DFT results

At the r²SCAN level, BaZr<sub>4</sub>N<sub>6</sub> (Cmcm, #63) shows a unit cell volume of 612.9 Å³, a number of formula units Z of 4 and a volume per atom of 13.93 Å³.

According to MACE-MPA-0 (machine-learned potential), Cs<sub>4</sub>Li<sub>2</sub>PBi (Amm2, #38) has a unit cell volume (16 atoms) of 665.9 Å³ and a volume per atom of 41.62 Å³.

According to r2SCAN+rVV10, Pb<sub>2</sub>Se<sub>5</sub> (P1, #1) has a unit cell volume of 193.3 Å³, a number of formula units Z of 1 and a volume per atom of 27.62 Å³.

According to r2SCAN+rVV10, Ti<sub>3</sub>GeO<sub>8</sub> (Cmmm, #65) has a unit cell volume of 241.9 Å³ and a number of formula units Z of 2.

According to optB88-vdW, InZnAs<sub>2</sub> (P2/m, #10) has a unit cell volume (Z = 1) of 91.39 Å³ and a volume per atom of 22.85 Å³.

At the r2SCAN+rVV10 level, Sr<sub>2</sub>PtBi<sub>2</sub> (C2/m, #12) shows a unit cell volume of 600.6 Å³, a number of atoms in the cell of 20 and a volume per atom of 30.03 Å³.

At the r²SCAN level, Cu<sub>3</sub>Be<sub>5</sub>Fe<sub>2</sub>O<sub>5</sub> (P3m1, #156) shows a unit cell volume of 132.0 Å³ and a number of formula units Z of 1.

According to AM05, NaRbKAs (F-43m, #216) has a unit cell volume (16 atoms) of 548.4 Å³ and a volume per atom of 34.27 Å³.

According to rMS-RPBEl, ZrNi<sub>6</sub>Al (P4/mmm, #123) has a unit cell volume of 95.65 Å³ and a number of formula units Z of 1.

At the r²SCAN level, Cr<sub>4</sub>C<sub>3</sub>N (Pm-3m, #221) (remark: not the ground state; doubtful) shows a unit cell volume of 71.00 Å³ and a number of formula units Z of 1.

At the B3LYP level, CdTiSO<sub>6</sub> (P312, #149) shows a unit cell volume of 99.88 Å³ and a number of formula units Z of 1.

At the GGA-PBEsol level, Ca<sub>2</sub>NiN<sub>2</sub> (I4/mmm, #139) (remark: doubtful: it relaxed to a cell whose proportions differ from the given one's by over 8%) shows a unit cell volume (Z = 2) of 149.2 Å³.